PBEsol0 predicts that Al2AsP (space group P-4m2) (remark: doubtful: it includes the strain energy of another functional's geometry) has a mixing enthalpy with respect to F-43m AlP and F-43m AlAs of 8.374 meV/atom.